chondrodite Mg5Si2O8F2 by r2SCAN meta-GGA -> strongest infrared line 976 cm-1, strongest infrared line's intensity 1255 km/mol, total infrared intensity 9061 km/mol, highest polar longitudinal frequency 1065 cm-1
Ag2CdSiSe4 (#121) by r2SCAN+rVV10 and r2SCAN -> strongest infrared line 381 cm-1, strongest infrared line's intensity 794 km/mol, total infrared intensity 1602 km/mol, highest polar longitudinal frequency 427 cm-1
MgP4O11 (#14) by r2SCAN meta-GGA -> strongest infrared line 927 cm-1, strongest infrared line's intensity 1916 km/mol, total infrared intensity 11391 km/mol, highest polar longitudinal frequency 1424 cm-1
Sc2V3O8 (#2) by PBEsol+U -> strongest infrared line 458 cm-1, strongest infrared line's intensity 3914 km/mol, total infrared intensity 14733 km/mol, highest polar longitudinal frequency 770 cm-1